[HSE06] Ca2MgNi2 (100) surface (Immm), thickness t = 10.3 Å: calculated band-gap energy = 0.00 eV
[r2SCAN] Cu2HgTiSSe3 (Cm), +4.5% shear deformation between [001] and [010]: calculated band-gap energy = 0.31 eV
[PBEsol0] K4AuCl3 (Pm-3m): calculated band-gap energy = 5.05 eV
[HSE06] kesterite Cu2MgSnSe4: calculated band-gap energy = 0.97 eV
[HSE06] CrAu3 (Pm-3m), under biaxial strain of +1% in the (001) plane: calculated band-gap energy = 0.00 eV
[HSEsol] V2Se (P4/nmm): calculated band-gap energy = 0.00 eV
[PBE0] LiN3 (C2/m): calculated band-gap energy = 5.83 eV
[HISS] La5Si2O12 (C2/m): calculated band-gap energy = 0.00 eV
[HSE06] Ga2HfS4 (P3m1): calculated band-gap energy = 1.36 eV
[HSE06] BaYTe2F (P4/mmm): calculated band-gap energy = 1.49 eV
[optB88-vdW] MoTiSiGe3 (C2): calculated band-gap energy = 0.00 eV
[LDA] Ca8Mg5Zn (Cmmm): calculated band-gap energy = 0.00 eV